## monoclinic vanadyl arsenate (Cc, #9)
r²SCAN+rVV10 results
shear modulus: 42 GPa
Young's modulus: 102 GPa

## C10H15N5O2 (P-1)
r²SCAN+rVV10 results
shear modulus: 6.1 GPa
Young's modulus: 15.8 GPa
Poisson ratio: 0.29
density: 1.45 g/cm³
hydrostatic bulk modulus: 11.6 GPa
universal anisotropy index: 1.4

## MgCuAgGa (F-43m)
DFT (r2SCAN) results
shear modulus: 27.2 GPa
Young's modulus: 74.4 GPa
Poisson ratio: 0.37
density: 7.15 g/cm³
hydrostatic bulk modulus: 93.1 GPa
universal anisotropy index: 4.0

## monoclinic C12H10Br2 (C2/c, #15)
r²SCAN+rVV10 results
shear modulus: 6.1 GPa
Young's modulus: 15.7 GPa
Poisson ratio: 0.30
density: 2.09 g/cm³
hydrostatic bulk modulus: 12.4 GPa
universal anisotropy index: 5.3

## trigonal NiRhSn2 (P-3m1, #164)
DFT (r2SCAN) results
shear modulus: 49.9 GPa
Young's modulus: 133 GPa
Poisson ratio: 0.33
density: 9.16 g/cm³
hydrostatic bulk modulus: 133 GPa
universal anisotropy index: 1.7

## GeS (R-3m)
r²SCAN+rVV10 results
shear modulus: 23 GPa
Young's modulus: 57 GPa

## monoclinic MgNb3O8 (Cm, #8)
DFT (r2SCAN) results
shear modulus: 49.8 GPa
Young's modulus: 134 GPa
Poisson ratio: 0.34
density: 4.48 g/cm³
hydrostatic bulk modulus: 131 GPa
universal anisotropy index: 1.4

## tetragonal Mo2TcSi (P4_2/mmc, #131)
DFT (r2SCAN) results
shear modulus: 127 GPa
Young's modulus: 329 GPa

## monoclinic YTiIrO6 (C2/c, #15)
DFT (r2SCAN) results
shear modulus: 63.9 GPa
Young's modulus: 170 GPa
Poisson ratio: 0.33
density: 6.39 g/cm³
hydrostatic bulk modulus: 162 GPa
universal anisotropy index: 0.76

## tetragonal CsAgO (I4/mmm, #139)
r²SCAN+rVV10 results
shear modulus: 9.8 GPa
Young's modulus: 26.2 GPa
Poisson ratio: 0.34
density: 5.42 g/cm³
hydrostatic bulk modulus: 26.5 GPa
universal anisotropy index: 1.3
lab value: CsAgO (KAgO type, I-4): density 5.26 g/cm³ (X-ray density)

## monoclinic La3AgGa3 (C2/m, #12)
DFT (r2SCAN) results
shear modulus: 25.9 GPa
Young's modulus: 66.9 GPa
Poisson ratio: 0.29
density: 6.62 g/cm³
hydrostatic bulk modulus: 53.1 GPa
universal anisotropy index: 0.47

## orthorhombic TiTa2C3 (Immm, #71)
DFT (r2SCAN) results
shear modulus: 230 GPa
Young's modulus: 555 GPa
Poisson ratio: 0.21
density: 11.4 g/cm³
hydrostatic bulk modulus: 315 GPa
universal anisotropy index: 0.11

## Al3CrO6 (R3)
r²SCAN+U results
shear modulus: 152 GPa
Young's modulus: 379 GPa
Poisson ratio: 0.25
density: 4.31 g/cm³
hydrostatic bulk modulus: 250 GPa
universal anisotropy index: 0.13

## orthorhombic SrMn6Ge6 (Cmmm, #65)
DFT (r2SCAN) results
shear modulus: 39.1 GPa
Young's modulus: 96.8 GPa
Poisson ratio: 0.24
density: 6.43 g/cm³
hydrostatic bulk modulus: 56.2 GPa
universal anisotropy index: 1.1

## tetragonal Ba4Bi2O (I4mm, #107)
DFT (r2SCAN) results
shear modulus: 20 GPa
Young's modulus: 49 GPa

## orthorhombic TiP2S6 (Fdd2, #43)
DFT (r2SCAN) results
shear modulus: 7 GPa
Young's modulus: 18 GPa

## tetragonal YCoIn4Ga (P4/mmm, #123)
DFT (r2SCAN) results
shear modulus: 43.6 GPa
Young's modulus: 110 GPa
Poisson ratio: 0.27
density: 7.63 g/cm³
hydrostatic bulk modulus: 78.6 GPa
universal anisotropy index: 0.05

## orthorhombic Sc5TiNi6 (Immm, #71)
DFT (r2SCAN) results
shear modulus: 44.0 GPa
Young's modulus: 118 GPa
Poisson ratio: 0.34
density: 5.67 g/cm³
hydrostatic bulk modulus: 120 GPa
universal anisotropy index: 0.06

## Cr2TiO8 (C2/c)
r²SCAN+rVV10 results
shear modulus: 11.3 GPa
Young's modulus: 27.7 GPa
Poisson ratio: 0.22
density: 3.08 g/cm³
hydrostatic bulk modulus: 12.1 GPa
universal anisotropy index: 4.2

## monoclinic Ca2HfTiAs4 (P2/m, #10)
DFT (r2SCAN) results
shear modulus: 50.8 GPa
Young's modulus: 125 GPa
Poisson ratio: 0.23
density: 5.72 g/cm³
hydrostatic bulk modulus: 77.9 GPa
universal anisotropy index: 0.73

## CrNi5 (Cmmm)
r²SCAN+rVV10 results
shear modulus: 108 GPa
Young's modulus: 275 GPa

## tetragonal Zr3TiZn2 (P4/mmm, #123)
DFT (r2SCAN) results
shear modulus: 35.5 GPa
Young's modulus: 95.8 GPa
Poisson ratio: 0.35
density: 6.51 g/cm³
hydrostatic bulk modulus: 105 GPa
universal anisotropy index: 1.4

## rhombohedral Co2AuGe4 (R-3m, #166)
DFT (r2SCAN) results
shear modulus: 46.9 GPa
Young's modulus: 126 GPa
Poisson ratio: 0.34
density: 9.35 g/cm³
hydrostatic bulk modulus: 134 GPa
universal anisotropy index: 0.65

## Ba3Ir4Zn2 (C2/m)
DFT (r2SCAN) results
shear modulus: 24.9 GPa
Young's modulus: 67.7 GPa
Poisson ratio: 0.36
density: 9.96 g/cm³
hydrostatic bulk modulus: 76.8 GPa
universal anisotropy index: 2.5

## Li2Mn2GaTe5 (P21)
DFT (r2SCAN) results
shear modulus: 7 GPa
Young's modulus: 19 GPa

## rhombohedral lutetium sulfide (R-3c, #167)
DFT (r2SCAN) results
shear modulus: 34.7 GPa
Young's modulus: 91.1 GPa
Poisson ratio: 0.31
density: 6.26 g/cm³
hydrostatic bulk modulus: 81.8 GPa
universal anisotropy index: 0.15
lab value: density 6.26 g/cm³ (rhombohedral, 298 K)

## rhombohedral BaSn2P2 (R-3m, #166)
r²SCAN+rVV10 results
shear modulus: 34.8 GPa
Young's modulus: 84.2 GPa
Poisson ratio: 0.21
density: 5.30 g/cm³
hydrostatic bulk modulus: 47.6 GPa
universal anisotropy index: 1.7

## Ni8BP2 (C2/m)
DFT (r2SCAN) results
shear modulus: 51.9 GPa
Young's modulus: 145 GPa
Poisson ratio: 0.39
density: 8.11 g/cm³
hydrostatic bulk modulus: 220 GPa
universal anisotropy index: 1.3

## Ca4SnS5 (I4/mmm)
DFT (r2SCAN) results
shear modulus: 38.8 GPa
Young's modulus: 95.9 GPa
Poisson ratio: 0.24
density: 3.11 g/cm³
hydrostatic bulk modulus: 60.7 GPa
universal anisotropy index: 0.55

## HfCoAs (F-43m)
DFT (r2SCAN) results
shear modulus: 93.0 GPa
Young's modulus: 236 GPa
Poisson ratio: 0.27
density: 10.8 g/cm³
hydrostatic bulk modulus: 171 GPa
universal anisotropy index: 0.01

## triclinic CuTi3V2(PO4)6 (P1, #1)
r²SCAN+U results
shear modulus: 53.6 GPa
Young's modulus: 142 GPa
Poisson ratio: 0.32
density: 3.34 g/cm³
hydrostatic bulk modulus: 133 GPa
universal anisotropy index: 0.62

## tetragonal Sr3Hg2 (P4/mbm, #127)
DFT (r2SCAN) results
shear modulus: 9 GPa
Young's modulus: 24 GPa